DFT results

At the MACE-MPA-0 (a learned potential that was trained on PBE), at its own relaxed structure and not DFT's level, Au2Zr (I4/mmm) shows a conventional cell volume of 115.3 Å³ and a number of formula units Z of 2. At the r²SCAN+D4 level, CdMg2Te5Zn2 (I-4m2) shows a unit cell volume of 630.8 Å³, a number of atoms in the cell of 20 and a volume per atom of 31.54 Å³. At the EAM (force field) level, Ag2Al2Mg (C2/m) (remark: doubtful: it relaxed to a cell whose proportions differ from the given one's by over 8%) shows a unit-cell volume (10 atoms) of 183.5 Å³. According to PET-MAD-S 1.6 (machine-learned potential), PdPt3Si2 (C222) (remark: doubtful) has a unit cell volume (Z = 2) of 184.3 Å³. At the BLYP level, AlAsIn3P2Sb (Pmm2) shows a cell volume (8 atoms) of 237.3 Å³ and a volume per atom of 29.66 Å³. According to DFT (LDA), GeRu4Si2Ti (Pmmm) has a volume of the conventional unit cell of 102.4 Å³ and a number of atoms in the cell of 8. At the DFT-r2SCAN level, MgHgBeS3 (P3m1) shows a unit cell volume of 125.2 Å³, a number of atoms in the cell of 6 and a volume per atom of 20.86 Å³. According to DFT-r2SCAN, Au4In2Sc3Zn2 (P-3m1) has a unit cell volume of 218.7 Å³ and a number of formula units Z of 1.